Simulation summary

Calculations on ordered Zr0.5Ti0.5Se1.5Te0.5 [P3m1] with r2SCAN+rVV10 yield a density of 5.512 g/cm³, a mean distance to the nearest neighbour of 2.655 Å, a lattice constant a of 3.729 Å, a lattice constant c of 12.60 Å and a mean distance from the Ti site to its 6 nearest neighbours of 2.673 Å.
With r2SCAN meta-GGA, we obtain for a-HfO2 with a NiPt metal gate (remark: a learned potential made the glass; this method failed a lab check: effective work function on HfO₂) an effective work function of 4.82 eV.